DFT results

1. HfRhCu4 [F-43m]: DFT-r2SCAN unscreened Drude plasma frequency ħω_p 3.90 eV, lowest-energy plasmon 6.75 eV, opaque-surface solar absorptance α_sol 41 %, fraction of daylight transmitted by a 10-nm-thick film 19 %, interband ε_2 averaged over 800–2500 nm 42
2. LiTl3Cl6 [No. 14]: r2SCAN+rVV10 volume per atom 25.6 Å3/atom
3. R3m MoS2(0001) on F-43m InP(111)B: r2SCAN+rVV10 work of separation W_sep 0.260 J/m^2, smallest cross-interface atomic separation 3.44 Å, dipole-induced potential shift at the interface -0.0525 eV
4. CaLa2Co2 [No. 65]: DFT-r2SCAN (remark: metallic, and in good metals electrons carry most of the heat) B/G 1.81, longitudinal wave velocity 2.93 km/s, S-wave velocity V_S 1.65 km/s, mean acoustic wave velocity 1.84 km/s, Debye temp. 178 K, κ_min 0.37 W/(m K)
5. SmAgPb [No. 186], negative charge carriers (e⁻): DFT-HSE06 thermoelectric power at 600 K and a carrier density of 1e+18 cm⁻³ -24 μV/K, thermoelectric power at 600 K and a carrier density of 1e+19 cm⁻³ -24 μV/K, thermoelectric power at 600 K and a carrier density of 1e+20 cm⁻³ -25 μV/K, thermoelectric power at 600 K and a carrier density of 1e+21 cm⁻³ -28 μV/K
6. Cs3TlMn2Br9 [P-3m1]: DFT-HSE06 calculated bandgap 0.00 eV
7. Y3Pt4In4 [No. 71]: DFT-r2SCAN position of the reflectivity dip 570 nm, reflectance at the dip 48 %
8. Sc3AuIn2 [No. 123]: DFT-r2SCAN elastic constant C11 116 GPa, elastic constant C12 58.3 GPa, elastic constant C13 69.6 GPa, elastic constant C33 105 GPa, elastic constant C44 57.7 GPa, elastic constant C66 53.7 GPa
9. ordered Na1.5Li0.5PaTe3 [No. 12]: r2SCAN+rVV10 calculated bandgap 0.87 eV
10. Cu4AuAl [No. 12]: DFT-r2SCAN reflectivity at 450 nm 50 %, reflectivity at 550 nm 62 %, reflectivity at 633 nm 80 %, reflectivity at 650 nm 82 %
11. Ta2Se(001) on a ZnSb(010) substrate: r2SCAN+rVV10 (remark: this method failed a lab check: work of separation) work of separation W_sep 0.36 J/m^2
12. C10H22MnN4O16P4 [P-1]: DFT-HSE06 magnitude of the largest Mn magnetic moment within atomic spheres 4.26 Bohr magnetons
13. Y3Si2C2 [I4/mmm]: DFT-PBEsol ΔH_f -0.54 eV/atom
14. SrZnO2(001) on a ZrS2(0001) substrate: r2SCAN+rVV10 work of separation W_sep 0.89 J/m^2, smallest cross-interface atomic separation 2.12 Å, dipole-induced potential shift at the interface -0.79 eV
15. MnScN2 [No. 12]: r2SCAN shifted to the HSE06 gap calculated absorption threshold measured from the band-gap energy 0.40 eV, energy at which direct absorption first reaches 10 per micrometre 2.41 eV, direct absorption coefficient at 589 nm 1.5 per μm, η_max of an ideal 0.5 μm thick solar cell (direct transitions only) 18.1 %
16. skutterudite IrSb3, on the r2SCAN structure: PBEsol with its own U and V calculated bandgap 0.00 eV
17. LiCaRuGa3 [No. 160], +1.5% biaxial strain in the (0001) plane: HISS+SOC calculated bandgap 0.00 eV
18. ZrCu9In2 [R-3m], neutral In vacancy, 36-atom cell: DFT-PBEsol D(E) averaged from about 0.4 eV below to about 0.4 eV above E_F 0.464 states/eV per atom
19. C18H8N4O2 [C2/m], -2% uniaxial strain along [100]: r2SCAN+D3(BJ)-ATM (remark: doubtful) electron band mass 2.55 m0
20. Cu2CoTe3 [C2/m]: DFT-r2SCAN partial DOS of Cu 3d states at E_F per eV and Cu atom 0.17, partial DOS of Co 3d states at E_F per eV and Co atom 0.45, partial DOS of Te 5s states at E_F per eV and Te atom 0.007, partial DOS of Te 5p states at E_F per eV and Te atom 0.46
21. Pm-3m CoAl(110) on Pnma Sb2S3(100): r2SCAN+rVV10 (remark: this method failed a lab check: work of separation) work of separation W_sep 1.25 J/m^2
22. Rb3AuIn8 [No. 119]: r2SCAN+rVV10 density 5.87 g cm⁻³, decomposition energy ΔE_d (compound minus competing phases) 17 meV atom⁻¹, cohesive energy E_c 2.54 eV/atom, total density of states (TDOS) at E_F 0.23 per eV per atom
23. BaHfSi3O9 [P-6c2]: DFT-HSE06 calculated direct gap E_g^dir 6.67 eV
24. Pd2AgZn [No. 225], at 8 GPa: BEEF-vdW lowest optical phonon frequency at Γ (imaginary shown as negative) 148.7 cm⁻¹